## beta-silicon nitride, nitrogen vacancy defect complexed with hafnium on the silicon site
HSE06 results
remark: some electrons of Hf_Si(-2) may be the host's own
binding energy (positive if bound) for Fermi energy at the conduction band edge: 0.72 eV

## ferroelectric orthorhombic hafnium oxide, oxygen vacancy defect complexed with silicon on the hafnium site
HSE06 results
binding energy (positive if bound) for (Si_Hf-Vac_O)′′′′ formed from Si_Hf′′ + Vac_O′′: 1.33 eV